Calculated properties

Au6Ag2Zn3 (C2/m); r2SCAN; unit cell dimension a 9.712 Å; lattice constant b 3.588 Å; c-axis length 10.87 Å; density ρ 14.57 g cm⁻³; avg. NN distance rNN 2.705 Å; lattice angle β of the conventional cell 106.5 degrees